Within PBEsol, Ta2Nb3VAsP5 (Cm) is found to have a formation energy of -0.97 eV/atom.
Within PBEsol, CeIrGa3 (I4mm) is found to have a formation energy of -0.60 eV/atom.
Within r²SCAN+rVV10, Cu2SiO3(SeO3) (C2) is found to have a formation energy of -1.40 eV/atom.
Within r2SCAN, tetragonal yttrium palladium arsenide YPd2As2 (P4/nmm, tetragonal) is found to have a formation energy of -0.84 eV/atom.
Within r2SCAN, wurtzite LaN (P63mc) is found to have a formation energy of -1.50 eV/atom. Experimentally, LaN (rock-salt, Fm-3m) has a formation enthalpy of -303.34 kJ/mol (298 K).
Within LDA, rhombohedral rubidium tantalum iodide RbTaI6 (R-3m, rhombohedral) (remark: doubtful: it includes the strain energy of another functional's geometry) is found to have a formation energy of -1.01 eV/atom.
Within r2SCAN, orthorhombic intermetallic ZrV5Mo6 (Immm, orthorhombic) is found to have a formation energy of -0.04 eV/atom.
Within r²SCAN+rVV10, a random alloy of HfS1.481Se0.519 (P-3m1) is found to have a formation energy of -1.74 eV/atom.
Within MACE-MPA-0 (machine-learned potential), orthorhombic scandium tantalum nitride Sc4TaN5 (Immm, orthorhombic) is found to have a formation energy of -1.85 eV/atom.
orthorhombic Li2SiTe3 (Imm2, orthorhombic) was studied in TM (remark: doubtful: it includes the strain energy of another functional's geometry), where its formation energy equals -0.51 eV/atom.
trigonal Ga6N2P3As (P3m1, trigonal) was studied in r2SCAN, where its formation energy equals -0.28 eV/atom.
cubic calcium palladium oxide CaPd3O4 (Pm-3n, cubic) was studied in r2SCAN, where its formation energy equals -1.35 eV/atom.
Within PBEsol, tetragonal intermetallic Ti2Mo2Ru (I4/mmm, tetragonal) is found to have a formation energy of -0.43 eV/atom.
cubic chromium arsenide CrAs3 (Im-3, cubic) was studied in r2SCAN, where its formation energy equals -0.21 eV/atom.
tetragonal intermetallic ZrRhAl5 (P4/mmm, tetragonal) was studied in PBEsol, where its formation energy equals -0.63 eV/atom.
tetragonal zirconium nickel phosphide ZrNi3P3 (I4/mmm, tetragonal) was studied in r2SCAN, where its formation energy equals -0.77 eV/atom.
Within LAK, orthorhombic Hg4BeSTe4 (Imm2, orthorhombic) (remark: doubtful: it includes the strain energy of another functional's geometry) is found to have a formation energy of -0.05 eV/atom.
trigonal rubidium potassium osmium fluoride RbKOsF6 (P312, trigonal) was studied in r2SCAN, where its formation energy equals -2.47 eV/atom.
cubic palladium hydride PdH (Fm-3m, cubic) was studied in HSE06+D3, where its formation energy equals -0.17 eV/atom.
monoclinic InRb2P2S7 (C2/m, monoclinic) was studied in r²SCAN+rVV10, where its formation energy equals -0.85 eV/atom.
Within LDA, C10H7F2NO3S (P-1) (remark: doubtful: it includes the strain energy of another functional's geometry) is found to have a formation energy of -0.45 eV/atom.
Within LDA, orthorhombic intermetallic TaMoCo2 (Pmmm, orthorhombic) (remark: doubtful: it includes the strain energy of another functional's geometry) is found to have a formation energy of -0.09 eV/atom.
orthorhombic intermetallic TaFe3 (Cmcm, orthorhombic) was studied in r2SCAN, where its formation energy equals -0.01 eV/atom.
Within r2SCAN, monoclinic lithium chromium titanium sulfide Li2Cr2TiS6 (C2/m, monoclinic) is found to have a formation energy of -1.35 eV/atom.